First-principles data

## Rh-Co-Pt compound RhCo₆Pt (P6̄m2)
DFT-LDA results
unit-cell volume: 89.20 Å³
number of formula units Z: 1

## barium zirconium tantalum oxide (Ba₂ZrTaO₆) (P4/mmm)
MACE-MPA-0 (machine-learned potential) results
unit-cell volume (10 atoms): 147.7 Å³

## potassium copper selenide (KCuSe) (P6₃/mmc)
DFT-LDA results
unit-cell volume (Z = 2): 133.7 Å³

## Hg₂InAs₂Se₆ (P4̄2c)
r²SCAN+rVV10 results
unit-cell volume (Z = 4): 1283 Å³